{"compound": "Li4SiO4", "space_group": "Cmcm", "method": "GGA-PBE", "conventional cell volume [Å³]": 331.9, "number of formula units Z": 4}
{"compound": "half-Heusler VFeSb", "method": "WC", "conventional cell volume (Z = 4) [Å³]": 188.1}
{"compound": "Na₂LiIrBr₆", "space_group": "P-3m1", "method": "r²SCAN", "unit cell volume (Z = 1) [Å³]": 298.8, "volume per atom [Å³]": 29.88}
{"compound": "GaAlSb₂", "space_group": "R3m", "method": "PET-OMAD-S+D3(BJ) (machine-learned potential)", "volume of the conventional unit cell (hexagonal axes) [Å³]": 334.3, "number of formula units Z": 3}
{"compound": "Sc₄N", "space_group": "R-3m", "method": "r²SCAN", "unit-cell volume (hexagonal axes, 105 atoms) [Å³]": 2025}
{"compound": "CaIrZnIn", "space_group": "Cmc2₁", "method": "r²SCAN", "unit cell volume (Z = 4) [Å³]": 329.8, "volume per atom [Å³]": 20.61}
{"compound": "RbPbCl₃", "space_group": "R3c", "method": "r²SCAN+rVV10", "unit cell volume (hexagonal axes) [Å³]": 1004, "number of formula units Z": 6}
{"compound": "NaOsWO₆", "space_group": "R3", "method": "HSE", "unit cell volume (hexagonal axes) [Å³]": 327.8, "number of formula units Z": 3}
{"compound": "Mg₃Cu₄Al", "space_group": "P4/mmm", "method": "PET-OMat-S (machine-learned potential)", "unit cell volume (8 atoms) [Å³]": 119.1, "volume per atom [Å³]": 14.89}
{"compound": "HfSeI₂", "space_group": "Pnma", "method": "r²SCAN+rVV10", "cell volume [Å³]": 553.0, "number of formula units Z": 4}
{"compound": "TaP", "space_group": "P6₃/mmc", "method": "GGA-PBE", "conventional cell volume (4 atoms) [Å³]": 63.34, "volume per atom [Å³]": 15.84}
{"compound": "CrSn₂", "space_group": "P6₂22", "method": "SevenNet-0 (machine-learned potential)", "volume of the unit cell (Z = 3) [Å³]": 198.8}